DFT results

SrAg2Te2 [P-3m1]
functional: HSE06
unit cell volume: 148.1 Å³
number of formula units Z: 1

γ-tellurium(IV) oxide [P2_12_12_1]
functional: HSE06
volume of the unit cell: 197.5 Å³
number of atoms in the cell: 12

TaMoB2 [C2]
functional: r²SCAN
unit cell volume (8 atoms): 86.02 Å³

Ni5SiAs [P4/mmm]
functional: HSEsol
volume of the conventional unit cell: 78.15 Å³
number of atoms in the cell: 7

RbLi4Ca2Sb3 [R-3m]
functional: r²SCAN
unit cell volume (hexagonal axes, 30 atoms): 795.3 Å³

TaNbN2 [C2/m]
functional: PBE
unit-cell volume: 171.7 Å³
number of formula units Z: 4

MoCrAs2P2 [Cm]
functional: r²SCAN
conventional cell volume (Z = 2): 177.9 Å³

ZnMoO4 (zinc molybdenum oxide) [P2/c]
functional: WC
cell volume: 130.2 Å³
number of formula units Z: 2